Compound; Symmetry; Method; Result; experimental value
GdHg2; P6/mmm; r2SCAN; "density 12.81 g/cm^3; E_compound − E_competing phases -34 meV/atom; cohesive energy (E_coh) 2.14 eV per atom; total DOS at the Fermi energy 0.55 per eV per atom"; -
ZrIr4PtAl2; P4/mmm; r2SCAN; "density 15.73 g/cm^3; E_compound − E_competing phases 57 meV/atom; cohesive energy (E_coh) 6.80 eV per atom; total DOS at the Fermi energy 0.59 per eV per atom"; -
SrBeAsH; P4/nmm; r2SCAN; "density 4.21 g/cm^3; E_compound − E_competing phases 100 meV/atom"; -
NaScTi2O6; Pmc21; r2SCAN; "density 4.14 g/cm^3; cohesive energy (E_coh) 6.43 eV per atom"; -
KSbSe2; P2/c; PBE; "density 3.83 g/cm^3; E_compound − E_competing phases 7 meV/atom; cohesive energy (E_coh) 2.91 eV per atom"; -
FeOBr; Pmmn; r2SCAN+U+rVV10; "density 4.66 g/cm^3; E_compound − E_competing phases 16 meV/atom"; -
Rb2Ba2V3F12; P-3; r2SCAN+rVV10; "density 4.94 g/cm^3; cohesive energy (E_coh) 5.10 eV per atom"; -
Ba3SnN; Pnma; r2SCAN+rVV10; "density 5.41 g/cm^3; E_compound − E_competing phases 55 meV/atom; cohesive energy (E_coh) 3.73 eV per atom; total DOS at the Fermi energy 0.23 per eV per atom"; -
ZrCl3; P63/mcm; r2SCAN+rVV10; "density 3.13 g/cm^3; E_compound − E_competing phases 9 meV/atom; cohesive energy (E_coh) 4.59 eV per atom"; ZrCl3 (phase not stated): density 3.05 g/cm³
NaSr3TaAs4; C2; PBE; "density 4.64 g/cm^3; cohesive energy (E_coh) 3.74 eV per atom"; -
ZrTa6B4C5; R3m; r2SCAN; "density 12.58 g/cm^3; E_compound − E_competing phases 20 meV/atom; cohesive energy (E_coh) 8.02 eV per atom; total DOS at the Fermi energy 0.25 per eV per atom"; -
La2Pt2Zn; Immm; r2SCAN; "density 10.68 g/cm^3; E_compound − E_competing phases 78 meV/atom; cohesive energy (E_coh) 5.15 eV per atom; total DOS at the Fermi energy 0.68 per eV per atom"; -
RaAg2Tl; C2/m; r2SCAN; "density 8.78 g/cm^3; cohesive energy (E_coh) 2.53 eV per atom; total DOS at the Fermi energy 0.484 per eV per atom"; -
K2Pt3Ge; Cmcm; r2SCAN; "density 10.36 g/cm^3; cohesive energy (E_coh) 4.04 eV per atom; total DOS at the Fermi energy 0.37 per eV per atom"; -
ScTiNbB6; P-6m2; r2SCAN; "density 5.05 g/cm^3; cohesive energy (E_coh) 6.80 eV per atom; total DOS at the Fermi energy 0.11 per eV per atom"; -
CsTeF7; Cmcm; PBE; "density 2.42 g/cm^3; E_compound − E_competing phases -27 meV/atom; cohesive energy (E_coh) 3.42 eV per atom"; -
CeIn6Ga; Fm-3m; r2SCAN; "density 7.30 g/cm^3; cohesive energy (E_coh) 2.85 eV per atom; total DOS at the Fermi energy 0.67 per eV per atom"; -
Li2Cu2H; R-3m; PBEsol; "density 4.73 g/cm^3; total DOS at the Fermi energy 0.19 per eV per atom"; -
elpasolite K2LiAlF6; -; r2SCAN; "density 3.15 g/cm^3; E_compound − E_competing phases -34 meV/atom; cohesive energy (E_coh) 4.71 eV per atom"; K2LiAlF6 (high-temperature form, P3m1): density 2.998 g/cm³ (single crystal, X-ray density, X-ray diffraction)
KScI3; P63/mmc; r2SCAN+rVV10; "density 4.07 g/cm^3; E_compound − E_competing phases 48 meV/atom; cohesive energy (E_coh) 3.29 eV per atom; total DOS at the Fermi energy 0.42 per eV per atom"; -
BiCrSe3; Pnma; r2SCAN+rVV10; "density 6.94 g/cm^3; E_compound − E_competing phases -3 meV/atom; cohesive energy (E_coh) 3.52 eV per atom"; -
IrSBr5; P-1; r2SCAN+rVV10; "density 5.07 g/cm^3; E_compound − E_competing phases 5 meV/atom; cohesive energy (E_coh) 2.84 eV per atom"; -
KCuZrS3; Cmcm; PBE; "density 3.63 g/cm^3; E_compound − E_competing phases -95 meV/atom; cohesive energy (E_coh) 4.59 eV per atom"; -
ThIn; P4/mmm; r2SCAN; "density 10.09 g/cm^3; E_compound − E_competing phases 32 meV/atom; cohesive energy (E_coh) 4.55 eV per atom; total DOS at the Fermi energy 1.03 per eV per atom"; -